Calculated properties

Formula	Space group	Method	Result
Li4HgCl6	Cm	r²SCAN+rVV10	volume of the unit cell (22 atoms) 424.8 Å³
C1 S2 Sc4	Cmmm	DFT (PBEsol)	volume of the unit cell (14 atoms) 250.2 Å³; volume per atom 17.87 Å³
MoSeTe	P63mc	PBE+D3(BJ)	volume of the unit cell 130.1 Å³; number of formula units Z 2
Cu1 In1 O1	Cmme	MACE-MPA-0 (machine-learned potential)	volume of the unit cell 212.1 Å³; number of formula units Z 4
Ti2SiC	P4/mmm	SevenNet-l3i5 (machine-learned potential)	volume of the unit cell 54.48 Å³; number of formula units Z 1; volume per atom 13.62 Å³
Ge1 Rh1 Te1	P2_1	r2SCAN meta-GGA	volume of the unit cell (Z = 4) 241.7 Å³
AlPt2Si2	C2/m	DFT (PBEsol)	volume of the unit cell 159.5 Å³; number of formula units Z 2
Ba1 Fe2 N4 Ni2	C2/c	r2SCAN meta-GGA	volume of the unit cell 1022 Å³; number of formula units Z 8
As2 Hg1 O8 Zr1	C2/m	r²SCAN+rVV10	volume of the unit cell 365.0 Å³; number of atoms in the cell 24
Ba2 F1 Ge4 H5 Pd2 Rh2 Sr3	Imm2	DFT (PBEsol)	volume of the unit cell (Z = 2) 703.8 Å³
Mn2 Na2 Ni1 O6	R3	DFT (PBEsol)	volume of the unit cell (hexagonal axes) 352.1 Å³; number of atoms in the cell 33
fluorite-type SnO2	Fm-3m	HSE06 hybrid DFT	volume of the unit cell (12 atoms) 128.6 Å³
CdBAsO5	P3121	MACE-MPA-0 (machine-learned potential)	volume of the unit cell 280.8 Å³; number of formula units Z 3
Mo1 W3	Fm-3m	LAK	volume of the unit cell 263.3 Å³; number of formula units Z 4
I6 Lu1 Na3	C2	r²SCAN+rVV10	volume of the unit cell (20 atoms) 735.4 Å³
Ca1 F6 Mn2	P-3m1	r²SCAN+U	volume of the unit cell 109.4 Å³; number of atoms in the cell 9
F4 Na3 Rb1	Pm-3m	DFT (PBE)	volume of the unit cell 133.8 Å³; number of formula units Z 1; volume per atom 16.72 Å³
Mo4 Ta3	I4mm	r2SCAN meta-GGA	volume of the unit cell (14 atoms) 231.9 Å³; volume per atom 16.56 Å³
B2 NiMn	Pm-3m	DFT (PBEsol)	volume of the unit cell 23.62 Å³; number of atoms in the cell 2
Pd1 Pt1 Rh1 V1	P4mm	r2SCAN meta-GGA	volume of the unit cell (Z = 1) 56.88 Å³
W4Ir3RhNi16	P-43m	MACE-MPA-0 (machine-learned potential)	volume of the unit cell 288.4 Å³; number of formula units Z 1
Ta2VSi2C5	P3m1	HSE06 hybrid DFT	volume of the unit cell 118.7 Å³; number of atoms in the cell 10; volume per atom 11.87 Å³
Co3 Ge1 Si2 Ta3	P-6	SevenNet-l3i5 (machine-learned potential)	volume of the unit cell (9 atoms) 123.5 Å³
TiV2Ag4	I4mm	r2SCAN meta-GGA	volume of the unit cell 233.9 Å³; number of formula units Z 2
CsAsO2	Cc	r²SCAN+rVV10	volume of the unit cell (16 atoms) 350.1 Å³; volume per atom 21.88 Å³
Ti4S9	R-3m	r²SCAN+rVV10	volume of the unit cell (hexagonal axes) 1498 Å³; number of atoms in the cell 78
Cu2 Pb1 S4 Zn1	Pmn2_1	PET-OMAD-S (machine-learned potential)	volume of the unit cell (Z = 2) 322.3 Å³
ThRh3	Pm-3m	BLYP	volume of the unit cell (Z = 1) 74.72 Å³
Ba1 Ga3 Hg2	P6/mmm	HSE12s	volume of the unit cell 147.7 Å³; number of formula units Z 1
Ga2 Mg1 Zn3	Immm	r²SCAN+rVV10	volume of the unit cell 398.9 Å³; number of formula units Z 4; volume per atom 16.62 Å³
Ba1 Mo3 N6	P-62m	r2SCAN meta-GGA	volume of the unit cell (Z = 1) 148.0 Å³
SnO (tin monoxide)	C2/m	PET-OMat-S (machine-learned potential)	volume of the unit cell (20 atoms) 373.3 Å³